NiZnGa2 (space group Cmcm, #63)
functional: DFT (r2SCAN)
unscreened Drude plasma frequency ħω_p: 5.67 eV
smallest principal Drude plasma energy ħω_p: 5.33 eV
energy of the lowest plasmon mode: 15.25 eV
absorptance averaged over the solar spectrum in the opaque limit: 38 %
luminous transmittance T_lum for a 10 nm thin film: 13 %
width of the photon-energy range with hyperbolic dispersion: 0.00 eV

Y4NS3 (space group I4/mmm, #139)
functional: DFT (r2SCAN)
interband contribution to ε_2 at 3 eV: 1.0
interband contribution to ε_2 at 5 eV: 4.7

Nb4InAlC2 (space group P-6m2, #187)
functional: DFT (r2SCAN)
relative increase in electrical resistivity with temperature at 300 K: 0.41 % per K
electrical resistivity at 77 K: 2.5 uOhm cm
8 nm wire resistivity at 300 K along the best of three axes: 27 uOhm cm
current-weighted electron mean free path at 300 K: 6.6 nm
Drude lifetime τ_D at T = 300 K: 11 fs
Wiedemann–Franz electronic thermal conductivity at 300 K: 31 W/(m K)

Ti4CuSi4 (space group C2/m)
functional: DFT (r2SCAN)
unscreened Drude plasma frequency ħω_p: 2.85 eV
smallest principal Drude plasma energy ħω_p: 2.65 eV
energy of the lowest plasmon mode: 18.44 eV
absorptance averaged over the solar spectrum in the opaque limit: 46 %
luminous transmittance T_lum for a 10 nm thin film: 27 %
width of the photon-energy range with hyperbolic dispersion: 0.00 eV

VPdGe (space group I-4m2, #119)
functional: DFT (r2SCAN)
rigidity modulus: 32 GPa
modulus of elasticity: 90 GPa

(100)-oriented Ag3BiSe4 surface (space group C2/m, #12), terminated by AgBiSe2 over Se
functional: DFT (r2SCAN)
vacuum work function: 4.8 eV

Ac5Th3Ti4N14 (space group P4mm, #99)
functional: DFT (r2SCAN)
D_calc: 9.03 g/cm3
energy above the lowest-energy combination of other phases: -78 meV per atom
crystal binding energy relative to isolated atoms: 6.39 eV per atom
total density of states (TDOS) at E_F: 0.07 per eV per atom

TiNbO4 (space group P21/c, #14)
functional: r2SCAN+U
hole mass 2° off the c-axis: 4.0 m_e
hole effective mass along the b axis: 4.1 m_e

Pr5B2C5 (space group P4/ncc, #130)
functional: DFT (r2SCAN)
unscreened Drude plasma frequency ħω_p: 2.03 eV
smallest principal Drude plasma energy ħω_p: 1.66 eV
energy of the lowest plasmon mode: 12.64 eV
absorptance averaged over the solar spectrum in the opaque limit: 63 %
luminous transmittance T_lum for a 10 nm thin film: 47 %
width of the photon-energy range with hyperbolic dispersion: 0.00 eV

Ba2CaTe3 (space group P-3m1, #164), vacancy on the barium sublattice (V_Ba), in the growth that favours it most
functional: r2SCAN+rVV10 with HSE06 band edges
formation energy in the +2 charge state with the Fermi level at the valence band maximum: 1.34 eV
formation energy in the -1 charge state with the Fermi level at the valence band maximum: 2.67 eV
formation energy in the -2 charge state with the Fermi level at the valence band maximum: 3.35 eV

a-Ge8As10Se82 (at.%)
functional: DFT (r2SCAN)
remark: a learned potential made the glass
ε_s: 8.395

amorphous Al64Mg36 oxide
functional: DFT (r2SCAN)
remark: a learned potential made the glass
ε_s: 8.872

RbCs2Bi (space group Fm-3m, #225)
functional: LDA (VWN)+SOC
N(E) within ~0.2 eV of E_F: 0.277 states/eV per atom
mean Fermi speed: 1.906 10⁵ m/s

NaNiIO6 (space group P312), (0001) surface, no spin
functional: r2SCAN+U
remark: may be polar
E_surf: 0.9 J m⁻²

Hf4ZnP (space group I422, #97)
functional: DFT (r2SCAN)
Zn NQCC (absolute value): 23.7 MHz
highest ν_NQR(Zn): 7.11 MHz
phosphorus electric field gradient (V_zz): 2.56 ×10²¹ V/m²
P-site field-gradient asymmetry parameter: 0.00

RaPb3O4 (space group P-62c, #190)
functional: r2SCAN with spin–orbit coupling
magnitude of the valence-band spin splitting: 1 meV
CB spin splitting: 0.00 meV

beta-barium hexafluorozirconate, holes
functional: HSE06 with spin–orbit coupling
maximum power factor divided by relaxation time at 300 K: 13 ×10¹⁰ W/(m K² s)
maximum power factor divided by relaxation time at 600 K: 21 ×10¹⁰ W/(m K² s)
maximum power factor divided by relaxation time at 900 K: 21 ×10¹⁰ W/(m K² s)

Gd2Co2Br (space group P-6m2, #187)
functional: DFT (r2SCAN)
Br NQCC (absolute value): 40.7 MHz
highest ν_NQR(Br): 20.4 MHz

V6IrSb (space group Pm-3, #200), 121Sb Mössbauer spectroscopy
functional: DFT (r2SCAN)
Sb isomer shift relative to InSb: 3.28 mm/s
Sb Mössbauer quadrupole coupling constant e²qQ: 0.00 mm/s

ScMg5Pd2 (space group Immm, #71)
functional: DFT (r2SCAN)
real part of the dielectric constant at a wavelength of 633 nm: -11
Im(ε) at 633 nm: 10

SrAl4 (space group I4/mmm)
functional: DFT (r2SCAN)
mean phonon frequency ⟨ω⟩ for Sr atoms: 104 cm-1
mean phonon frequency ⟨ω⟩ for Al atoms: 231 cm-1

LaMnIrSi2 (space group I-4m2, #119)
functional: DFT (r2SCAN)
magnetic moment per atom: 0.0 Bohr magnetons per atom

rubidium tetrathioarsenate (space group I-43m, #217)
functional: DFT-PBEsol
static dielectric constant: 8

CsTlO (space group C2/m)
functional: r2SCAN+rVV10 shifted to the HSE06 gap
RI at 589 nm (vibration direction 47° from a): 2.35
n (λ = 589 nm, E at 31° to c): 2.37
refractive index along the b axis at 589 nm: 2.41

MgRh2SnO6 (space group R3, #146)
functional: DFT (r2SCAN)
r²SCAN energy gap without spin-orbit interaction: 1.58 eV

Fe5CoPd2N2 (space group I4/mmm, #139)
functional: DFT (r2SCAN)
magnetic moment per atom: 1.7 Bohr magnetons per atom

AgS2 (space group Cc, #9)
functional: DFT (r2SCAN)
valence-band hole effective mass at an angle of 3° to a: 0.84 m_e
hole effective mass along the b axis: 1.5 m_e
valence-band hole effective mass at an angle of 3° to the reciprocal axis c*: 3.0 m_e

Ni2CuIn (space group I4/mmm)
functional: DFT (r2SCAN)
ρλ figure of merit along the worst transport axis: 13.6 ×10⁻¹⁶ Ω m²

Pb2Nd2ZnW2O12 (space group R-3, #148)
functional: DFT (r2SCAN)
remark: doubtful: it includes the strain energy of another functional's geometry
formation enthalpy: -2.5 eV per atom

ZnV3O6 (space group R3, #146)
functional: DFT (r2SCAN)
site magnetic moment (max.): 1.35 μ_B
net magnetization: 0.59 T
abs((N_↑ − N_↓)/(N_↑ + N_↓)) at E_F: 100 %
lowest energy among non-FM spin configurations, referenced to FM: 20 meV per magnetic atom

CB4Cl6O (space group R3m, #160), at 0.5 GPa
functional: HSE06+D3
remark: doubtful
m_h* (harmonic average over directions): 4.073 m_e

Ca3Al2As4 (space group C2/c), -2.4% biaxial strain in the (010) plane
functional: PET-MAD-S 1.6 (machine-learned potential)
softest optical mode frequency at q = 0 (negative if unstable): 87.31 cm-1